## Ba2ZnV2O8 (P2_1/c)
r2SCAN results
energy above hull (E_hull): 0.0 meV atom⁻¹
cohesive energy: 5.73 eV atom⁻¹
crystal density: 4.79 g/cm³

## Sc3MgIn (Cmcm)
r2SCAN results
mean atomic volume: 23.1 Å³/atom

## SbNSe (P2_1/c)
r²SCAN+rVV10 results
modulus of the nitrogen nuclear quadrupole coupling e²Qq/h: 5.61 MHz
frequency of the uppermost N NQR line: 4.23 MHz
selenium electric field gradient (Vzz): -32.5 ×10²¹ V/m²
asymmetry parameter η of the Se EFG tensor: 0.62

## GeSb2Te4 (R3m), Ga on Ge's site, in the growth that favours it most
r²SCAN+rVV10 with HSE06 band edges results
defect formation energy ΔHD,q (q = 0, EF = EV): 0.52 eV
defect formation energy ΔHD,q (q = -1, EF = EV): 0.52 eV

## CoRh3O6 (Pc)
r²SCAN+U results
maximum local magnetic moment: 2.48 μB
magnetization: 0.23 T
absolute value of the spin polarization at EF: 99 %
energy gain of the FM state over the most stable alternative spin configuration: 27 meV per magnetic atom

## cubic BAs(110)/cubic Sc2O3(110) junction
r²SCAN+rVV10 results
interface separation energy: 1.82 J/m²
minimum interfacial distance: 1.47 Å
interface dipole potential: 3.43 eV

## LaWO4F (C2/m)
r2SCAN results
modulus of rigidity: 17.1 GPa
tensile modulus: 47.2 GPa
Poisson's ratio σ: 0.38
crystal density: 5.13 g/cm³
bulk modulus: 63.9 GPa
universal elastic anisotropy (AU): 4.8

## B3 ZnO, 300 K
r2SCAN results
median mean free path (MFP) of heat-conducting phonons: 120 nm
median group speed of heat-conducting phonon modes: 3.0 km/s
median relaxation time of heat-carrying phonons: 36 ps

## Y4Te2SeS (P2/m)
r²SCAN+rVV10 results
unscreened Drude plasma energy: 2.52 eV
lowest unscreened intraband plasma energy over electric-field directions: 1.48 eV
energy of the lowest plasmon mode: 16.52 eV
plasmonic FOM (−Re ε/Im ε) at 633 nm: 0.20
solar-weighted absorptance of an optically thick sample: 49 %
luminous transmittance of a 10 nm thick film: 47 %

## Heusler Ru2TiSi, hole-type charge carriers
r²SCAN + SOC results
remark: The undoped crystal's own electrons and holes change the coefficient by 10 μV/K or more up to 10¹⁹ per cm³ at 300 K, up to 10¹⁹ at 600 K and up to 10²⁰ at 900 K, and the second set's often at heavier doping and lower temperature too. Those values hang on the gap, and on giving electrons and holes the same relaxation time. HSE06 gives these bands a gap of 0.71 eV
S (600 K, doping 1e+18 cm⁻³): 46 uV/K
S (600 K, doping 1e+19 cm⁻³): 95 uV/K
S (600 K, doping 1e+20 cm⁻³): 128 uV/K

## Ti7Al6 (R-3m)
r2SCAN results
magnetization: 0.021 T
Fermi-level spin polarization: -9 %

## ordered Mg0.5Zn0.5O (P3m1), uniaxial [11-20] strain of -3%
LDA+U results
strain energy: 4.605 meV atom⁻¹
uniaxial stress σ (positive in tension): -4.284 GPa

## TiO(SO3) (P2_1/c)
r²SCAN+U+rVV10 results
net magnetization: 0.00 μB per atom

## ScZnSn (P63/mmc)
PBEsol + SOC results
ρ (I ∥ a) at 300 K: 21 μΩ cm
c-axis resistivity at 300 K: 26 μΩ cm

## amorphous Si40N40O20, Pt_Si
HSE06 results
remark: this method missed its lab check in oxides; a learned potential made the glass; only 3 of 6 sites gave a value; often inside a band
σ of the vertical level E − EV over sites, q = 0 → +1: 0.17 eV

## RaN2 (C2/c), +1.5% biaxial strain in the (010) plane
PBEsol results
mean atomic volume: 19.7 Å³/atom

## YAg6O8Cl (Fm-3m)
r2SCAN results
average volume of silver atoms by Bader partitioning: 16.9 Å^3
average volume of yttrium atoms by Bader partitioning: 12.2 Å^3
average volume of chlorine atoms by Bader partitioning: 32.4 Å^3
average volume of oxygen atoms by Bader partitioning: 12.0 Å^3

## chalcopyrite CdSnAs2, Mn_Cd, on 1 of 8 sublattice sites
PBEsol results
net μ_spin per cell: 4.926 μB
maximum local spin moment: 3.989 μB

## TiCu4ZnIn2 (P4/mmm)
r2SCAN results
remark: metallic, and in good metals electrons carry most of the heat
B/G ratio: 2.89
speed of longitudinal sound waves: 4.57 km/s
transverse speed of sound: 2.22 km/s
vm: 2.50 km/s
Debye temperature θD: 302 K
lower limit of lattice thermal conductivity: 0.83 W/mK

## CaCuIn2 (Cmcm)
r2SCAN results
interband ε2 at 0.5 eV: 40
interband ε2 at 0.75 eV: 38
interband ε2 at 1 eV: 31
interband ε2 at 1.25 eV: 29
interband ε2 at 1.5 eV: 27
interband ε2 at 2 eV: 21

## Ca5As4 (Cmce)
r²SCAN + SOC results
remark: The undoped crystal's own electrons and holes change the coefficient by 10 μV/K or more up to 10¹⁹ per cm³ at 600 K and up to 10²⁰ at 900 K, and the second set's often at heavier doping and lower temperature too. Those values, of which some even have their sign reversed, hang on the gap, and on giving electrons and holes the same relaxation time. r2SCAN usually makes a gap too narrow. HSE06 gives these bands a gap of 0.80 eV
S_undoped(300 K): -4 uV/K
S_undoped(600 K): -49 uV/K
S_undoped(900 K): -74 uV/K

## GaAsSSe3 (P1)
PBEsol results
mean atomic volume: 25.2 Å³/atom

## W2Si (P-31m), +2% equibiaxial strain in (0001)
r2SCAN results
remark: doubtful: two programs disagree under PBEsol
589 nm extinction coefficient: 2.514

## YSc3Pd8Sn4 (R-3m)
r2SCAN results
remark: metallic, and in good metals electrons carry most of the heat
B/G ratio: 3.49
speed of longitudinal sound waves: 4.38 km/s
transverse speed of sound: 2.00 km/s
vm: 2.25 km/s
Debye temperature θD: 255 K
lower limit of lattice thermal conductivity: 0.68 W/mK

## ordered Hf0.5Zr0.5O2 (P2_1), Na_Zr
r²SCAN with HSE06 band edges results
emission linewidth at 300 K for electron capture by the -2 charge state: 0.69 eV

## Ba5O4 (I4/m)
r²SCAN+rVV10 results
unscreened Drude plasma energy: 2.93 eV
lowest unscreened intraband plasma energy over electric-field directions: 2.15 eV
energy of the lowest plasmon mode: 2.14 eV
spectral width of the transmission window above the plasmon: 2.05 eV
solar-weighted absorptance of an optically thick sample: 69 %
luminous transmittance of a 10 nm thick film: 90 %

## Ti4FePd3 (P4/mmm)
PBEsol results
computed band gap Eg: 0.00 eV

## Au2HgPbTe4 (I-42m)
MACE-MPA-0 (machine-learned potential) results
elastic stiffness coefficient c44: 7.77 GPa
Poisson's ratio (Voigt–Reuss–Hill average): 0.408
aggregate compressional wave velocity VP: 2.370 km/s
aggregate shear-wave velocity VS: 0.933 km/s
elastic-constant Debye temperature TD: 95.59 K

## MoN2 (P6_3/mmc), V_Mo
r²SCAN with HSE06 band edges results
remark: further charges may be stable
double acceptor level (-1/-2) above Ev: 0.82 eV
double acceptor level (-1/-2) below Ec: 0.76 eV
triple acceptor level (-2/-3) above Ev: 1.15 eV
triple acceptor level (-2/-3) below Ec: 0.43 eV
transition level (-3/-4) above Ev: 1.46 eV
transition level (-3/-4) below Ec: 0.12 eV

## MgSiCl6 (R-3)
r2SCAN results
formation enthalpy: -1.43 eV atom⁻¹

## Ba2Ti7O16 (R-3), holes
r²SCAN + SOC results
S (900 K, doping 1e+18 cm⁻³): 841 uV/K
S (900 K, doping 1e+19 cm⁻³): 643 uV/K
S (900 K, doping 1e+20 cm⁻³): 444 uV/K
S (900 K, doping 1e+21 cm⁻³): 246 uV/K

## Ba3PdSb2 (Pnma)
r²SCAN+rVV10 results
computed band gap Eg: 0.42 eV